Calculated properties

Calculations on K2Ag (I4/mcm) with r2SCAN yield a unit-cell volume (Z = 4) of 486.5 Å³.
Calculations on orthorhombic InMnHfF7 (Cmcm, #63) with PBE+U yield a unit-cell volume (40 atoms) of 624.8 Å³.
Calculations on SrZrF6 (Fm-3m) with r2SCAN yield a unit-cell volume (Z = 4) of 696.5 Å³.
With r²SCAN+rVV10, we obtain for cubic CaY2S4 (Fd-3m, #227) a unit-cell volume of 1499 Å³, a number of formula units Z of 8 and a volume per atom of 26.76 Å³.
Calculations on Ba2MoO5 (Pnma) with r2SCAN yield a unit-cell volume (Z = 4) of 489.0 Å³.
With PBE, we obtain for trigonal ScGaN2 (P3m1, #156) a unit-cell volume of 52.71 Å³ and a number of formula units Z of 1.
With r2SCAN, we obtain for tetragonal Ra2HfSi2O8 (P4bm, #100) a unit-cell volume (26 atoms) of 410.8 Å³ and a volume per atom of 15.80 Å³.
With GAM, we obtain for Au5Cu3 (P4/mmm) (remark: doubtful: it relaxed to a cell whose proportions differ from the given one's by over 8%) a unit-cell volume of 132.1 Å³ and a number of formula units Z of 1.
With MACE-MPA-0+D3(BJ) (machine-learned potential), we obtain for triclinic In2Ga4NP4As (P1, #1) a unit-cell volume of 245.2 Å³ and a number of atoms in the cell of 12.
With r2SCAN, we obtain for tetragonal MgLa2 (I4/mmm, #139) a unit-cell volume of 199.5 Å³ and a number of atoms in the cell of 6.
With r2SCAN, we obtain for trigonal Na2BaS2 (P-3m1, #164) a unit-cell volume (Z = 1) of 135.2 Å³.
With optB88-vdW, we obtain for monoclinic Rb2LuSbTe4 (P2/m, #10) a unit-cell volume of 298.2 Å³ and a number of atoms in the cell of 8.
With PET-OMat-S (machine-learned potential), we obtain for HfZrO4 (P2/c, #13) a unit-cell volume (12 atoms) of 172.4 Å³.
Calculations on AuSb2 (Pa-3) with PET-MAD-S 1.6 (machine-learned potential) yield a unit-cell volume of 308.5 Å³, a number of formula units Z of 4 and a volume per atom of 25.71 Å³.
With PBEsol, we obtain for trigonal InGa2AlP4 (P3m1, #156) a unit-cell volume of 171.6 Å³, a number of formula units Z of 1 and a volume per atom of 21.45 Å³.
With r2SCAN, we obtain for orthorhombic YPd2Ge (Pnma, #62) a unit-cell volume of 291.5 Å³ and a number of formula units Z of 4.
Calculations on NaAu3Co4O8 (Imm2) with r2SCAN yield a unit-cell volume (Z = 2) of 350.0 Å³.
Calculations on MnPtCoSn (F-43m) with TPSS yield a unit-cell volume (16 atoms) of 242.1 Å³.
Calculations on tetragonal RhPdZnAl (P4mm, #99) with r2SCAN yield a unit-cell volume of 54.37 Å³ and a number of formula units Z of 1.
Calculations on AuTaO4 (P42/mcm) with r2SCAN yield a unit-cell volume (Z = 2) of 164.8 Å³.
With MACE-MPA-0 (machine-learned potential), we obtain for rhombohedral ZnBi2SnO6 (R3, #146) a unit-cell volume (hexagonal axes, Z = 3) of 420.6 Å³ and a volume per atom of 14.02 Å³.
With r2SCAN, we obtain for orthorhombic TiPt3Cu2 (Cmmm, #65) a unit-cell volume of 167.6 Å³, a number of formula units Z of 2 and a volume per atom of 13.97 Å³.
Calculations on tetragonal Li2MgGeS4 (I-4, #82) with B3PW91 yield a unit-cell volume (Z = 2) of 337.7 Å³.
Calculations on hexagonal VN (P-62m, #189) with PET-OMat-S (machine-learned potential) yield a unit-cell volume (6 atoms) of 56.23 Å³.